DFT results

Q: What does DFT-PBEsol give for a Rb2PdBr4Cl2(101) slab (I4/mmm) (11.8 Å thick film)?
A: The surface energy γ is 0.08 J m⁻².

Task: estimate the DFT-r2SCAN result for a Hf2Zr2C3(20-1) slab (C2/m) (Hf-terminated, with C beneath).
Answer: surface energy γ 2.71 J m⁻²

Q: What does r²SCAN+rVV10 give for the (110) surface of C6Te2F12 (P21/c)?
A: The surface energy γ is 0.14 J m⁻².

Task: estimate the DFT-r2SCAN result for a barium tritelluride(100) slab (P-421m).
Answer: surface energy γ 0.27 J m⁻²

Q: What does DFT-HSE06 give for a V2WCr3(100) slab (Cmmm) (4.1 Å thick film) (remark: doubtful: it includes the strain energy of another functional's geometry)?
A: The surface energy γ is 3.46 J m⁻².

Q: What does r²SCAN+rVV10 give for a SrLa5Bi6(10-1) slab (C2/m)?
A: The surface energy γ is 0.61 J m⁻².

Q: What does DFT-r2SCAN give for a Mn3Al5(101) slab (I4/mmm) (terminated by a half layer of Al, with Al and Mn beneath)?
A: The surface energy γ is 1.68 J m⁻².

Q: What does DFT-r2SCAN give for an AgSi2P3(010) slab (Cmc21)?
A: The surface energy γ is 0.67 J m⁻².

Q: What does DFT-r2SCAN give for a TiNbMoN3(01-12) slab (R3)?
A: The surface energy γ is 3.01 J m⁻².

Task: estimate the r²SCAN+U result for a Cu2Ta4O11(20-1) slab (C2/c).
Answer: surface energy γ 1.26 J m⁻²

Task: estimate the r²SCAN+U result for a CrMoO3(11-22) slab (P-3).
Answer: surface energy γ 1.92 J m⁻²

Task: estimate the DFT-r2SCAN result for a Lu2RuAl(210) slab (Fm-3m).
Answer: surface energy γ 1.46 J m⁻²

Q: What does r²SCAN+U give for a BaNi(SO4)2(11-1) slab (C2/m) (terminated by a half layer of BaO2, with SO beneath)?
A: The surface energy γ is 0.57 J m⁻².

Q: What does DFT-r2SCAN give for a MgGa2SnN4(112) slab (I-42m) (remark: may be polar)?
A: The surface energy γ is 2.05 J m⁻².

Task: estimate the r²SCAN+rVV10 result for a Sr6Sn2NF(111) slab (Fm-3m).
Answer: surface energy γ 0.75 J m⁻²

Task: estimate the DFT (LDA) result for a BaHfAs2(11-20) slab (R-3m) (10.0 Å thick film) (remark: doubtful: it includes the strain energy of another functional's geometry).
Answer: surface energy γ 0.99 J m⁻²

Task: estimate the DFT-r2SCAN result for a Nb2P5(100) slab (Pnma) (P-terminated, with P beneath).
Answer: surface energy γ 1.30 J m⁻²

Task: estimate the DFT-r2SCAN result for the (0001) surface of NaMgPd3Hg4 (P6/mmm).
Answer: surface energy γ 0.51 J m⁻²

Task: estimate the DFT-r2SCAN result for a CaCuBi(10-13) slab (P63/mmc).
Answer: surface energy γ 0.69 J m⁻²

Task: estimate the DFT-r2SCAN result for a Sc3Te2Se(01-18) slab (R-3m).
Answer: surface energy γ 0.66 J m⁻²

Task: estimate the DFT-r2SCAN result for a Ba3Ga4O9(100) slab (P-1).
Answer: surface energy γ 0.69 J m⁻²

Task: estimate the DFT-r2SCAN result for a BeAs2(321) slab (I4122) (remark: may be polar).
Answer: surface energy γ 0.50 J m⁻²

Q: What does DFT-r2SCAN give for the (210) face of potassium electro-sodalite (K4Al3Si3O12) (remark: perhaps lowered by a distortion)?
A: The surface energy γ is 0.88 J m⁻².

Task: estimate the DFT-r2SCAN result for a Pd7P3(10-11) slab (R-3) (Pd-terminated, with P beneath).
Answer: surface energy γ 1.20 J m⁻²